Within r²SCAN+rVV10, Ca8Ga2As2Se7 in #164 is found to have a mass density of 4.08 g/cm^3, a signed distance to the hull of all other phases (positive above) of 9 meV per atom and a cohesive energy of 4.49 eV per atom.

Within DFT (r2SCAN), the indium tantalum oxide In2Ta2O5 in #63 is found to have a mass density of 7.31 g/cm^3, a signed distance to the hull of all other phases (positive above) of 36 meV per atom, a cohesive energy of 6.25 eV per atom and a density of states at the Fermi level of 0.11 per eV per atom.

the scandium beryllium arsenide ScBeAs in #187 was studied in r²SCAN+rVV10, where its mass density equals 4.76 g/cm^3, its cohesive energy equals 4.58 eV per atom and its density of states at the Fermi level equals 0.10 per eV per atom.

Within r²SCAN+U, Ni5(SeO3)4Br2 in #2 is found to have a mass density of 4.72 g/cm^3 and a signed distance to the hull of all other phases (positive above) of 0 meV per atom.

Within r²SCAN+U, the strontium iridium vanadium oxide Sr16IrV7O32 in #123 is found to have a mass density of 5.52 g/cm^3 and a signed distance to the hull of all other phases (positive above) of 55 meV per atom.

Dy6Ni2Ge in Immm (no spin) was studied in DFT (r2SCAN), where its mass density equals 8.92 g/cm^3 and its density of states at the Fermi level equals 0.858 per eV per atom.

ZnGe2O5 in #15 was studied in hybrid DFT (HSE06), where its mass density equals 5.328 g/cm^3, its average distance from each atom to its closest neighbor equals 1.796 Å, its lattice parameter a equals 7.227 Å, its b lattice parameter equals 8.127 Å, its c equals 7.067 Å and its lattice parameter β (conventional cell) equals 119.2 degrees.

amorphous silicon calcium oxynitride (Ca/(Si+Ca) = 0.37, N/(N+O) = 0.52) was studied in r²SCAN+rVV10 (remark: a learned potential made the glass), where its ρ equals 2.92 g/cm^3.

CaZnGa in P63/mmc (at 0.5 GPa) was studied in DFT (PBEsol), where its mass density equals 4.787 g/cm^3, its average distance from each atom to its closest neighbor equals 2.745 Å and its ⟨d⟩ from the Ga site to its 10 NNs equals 2.997 Å.

the lanthanum bismuth oxide La2Bi2O7 in #227 was studied in DFT (r2SCAN), where its mass density equals 7.70 g/cm^3.

MgHgZn2S4 in I-42m was studied in DFT (r2SCAN), where its mass density equals 4.62 g/cm^3, its signed distance to the hull of all other phases (positive above) equals 30 meV per atom and its cohesive energy equals 3.04 eV per atom.

Nb2SiTe4 in #14 (treated as non-magnetic) was studied in r²SCAN+rVV10, where its mass density equals 6.58 g/cm^3 and its cohesive energy equals 4.62 eV per atom.